Mg(NO3)2·2H2O (space group P21/c) | r2SCAN+rVV10 | ΔE_hull: 0.0 meV/atom | cohesive energy of the solid: 3.95 eV/atom | ρ: 2.16 g/cm³ [measured: density 2.0256 g/cm³ (298 K)]
SrMnF5 (space group C2/c) | r2SCAN+U | ΔE_hull: 0.0 meV/atom | ρ: 3.50 g/cm³
C12H15ClO3S (space group C2) | r2SCAN+rVV10 | ΔE_hull: 225 meV/atom | cohesive energy of the solid: 4.60 eV/atom | ρ: 1.49 g/cm³
RbV(HPO3)2 (space group Cmc21) | r2SCAN+U | ΔE_hull: 0.0 meV/atom | ρ: 3.11 g/cm³
BaCa2PbCl8 (space group P2/m) | r2SCAN+rVV10 | ΔE_hull: 74 meV/atom | cohesive energy of the solid: 4.14 eV/atom | ρ: 3.20 g/cm³ | energy of formation including the spin-orbit interaction: -2.427 eV/atom
K3Tl2AgI6 (space group C2/m) | r2SCAN+rVV10 | ΔE_hull: 51 meV/atom | cohesive energy of the solid: 2.70 eV/atom | ρ: 4.84 g/cm³ | energy of formation including the spin-orbit interaction: -1.053 eV/atom
C8H6ClFO3 (space group P21) | r2SCAN+rVV10 | ΔE_hull: 250 meV/atom | cohesive energy of the solid: 5.02 eV/atom | ρ: 1.69 g/cm³
C18H12CuIN6S2 (space group P-1) | r2SCAN+rVV10 | ΔE_hull: 252 meV/atom | cohesive energy of the solid: 5.13 eV/atom | ρ: 1.93 g/cm³ | energy of formation including the spin-orbit interaction: 0.052 eV/atom
Hf2ON2 (space group P1) | r²SCAN | ΔE_hull: 0.0 meV/atom | cohesive energy of the solid: 7.50 eV/atom | ρ: 10.49 g/cm³ | energy of formation including the spin-orbit interaction: -2.465 eV/atom
C5H4AgF3N2O3S (space group C2/c) | r2SCAN+rVV10 | ΔE_hull: 325 meV/atom | cohesive energy of the solid: 4.55 eV/atom | ρ: 2.57 g/cm³
CaTe2O5 (space group Pbcn) | r²SCAN | ΔE_hull: 28 meV/atom | cohesive energy of the solid: 4.33 eV/atom | ρ: 4.46 g/cm³ | energy of formation including the spin-orbit interaction: -1.716 eV/atom
K2Ag(CO3)2 (space group C2/m) | r²SCAN | ΔE_hull: 0.0 meV/atom | cohesive energy of the solid: 4.85 eV/atom | ρ: 3.23 g/cm³
CuMnCl5 (space group C2/c) | r2SCAN+U+rVV10 | ΔE_hull: 60 meV/atom | ρ: 3.10 g/cm³
Dy2MoO6 (space group C2/c) | r²SCAN (remark: 4f levels left out) | ΔE_hull: 0.0 meV/atom | ρ: 7.53 g/cm³
AgAsSe3F6 (space group C2/m) | r2SCAN+rVV10 | ΔE_hull: 0.0 meV/atom | cohesive energy of the solid: 3.35 eV/atom | ρ: 4.83 g/cm³
K2Al2O(OH)6 (space group Aea2) | r²SCAN | ΔE_hull: 0.0 meV/atom | cohesive energy of the solid: 4.43 eV/atom | ρ: 2.19 g/cm³ [measured: K2Al2O(OH)6 (orthorhombic): density 2.13 g/cm³]
KLiPu2O4 (space group Cmcm) | r²SCAN | ΔE_hull: 13 meV/atom | cohesive energy of the solid: 5.33 eV/atom | ρ: 7.99 g/cm³ | energy of formation including the spin-orbit interaction: -2.774 eV/atom
Pb2BrF3 (space group C2/m) | r²SCAN | ΔE_hull: 16 meV/atom | cohesive energy of the solid: 3.80 eV/atom | ρ: 7.44 g/cm³ | energy of formation including the spin-orbit interaction: -2.078 eV/atom
CsRbCuF4 (space group Cmcm) | r²SCAN | ΔE_hull: 31 meV/atom | cohesive energy of the solid: 3.78 eV/atom | ρ: 4.72 g/cm³
Sr8CuN2 (space group C2/m) | r2SCAN+rVV10 | ΔE_hull: 145 meV/atom | cohesive energy of the solid: 2.92 eV/atom | ρ: 2.82 g/cm³
Na3Sc3RhO8 (space group R-3m) | r²SCAN | ΔE_hull: 29 meV/atom | cohesive energy of the solid: 5.55 eV/atom | ρ: 3.95 g/cm³
Ag2InGaTe4 (space group I-4) | r2SCAN+rVV10 | ΔE_hull: 2 meV/atom | cohesive energy of the solid: 3.07 eV/atom | ρ: 5.95 g/cm³ | energy of formation including the spin-orbit interaction: -0.305 eV/atom
Sr2CuCl6 (space group P21/c) | r2SCAN+U+rVV10 | ΔE_hull: 5 meV/atom | ρ: 3.42 g/cm³
CsK2AcCl6 (space group P21/c) | r2SCAN+rVV10 | ΔE_hull: 84 meV/atom | cohesive energy of the solid: 3.94 eV/atom | ρ: 3.00 g/cm³ | energy of formation including the spin-orbit interaction: -2.504 eV/atom